Computed values

We ran DFT (r2SCAN) on Ni₂BiS (#129) and found that its volume of the conventional unit cell (Z = 2) is 137.4 Å³ and its volume per atom is 17.17 Å³. We ran DFT (r2SCAN) on Ba13Ca2 (P-1) and found that its unit cell volume (Z = 1) is 946.0 Å³.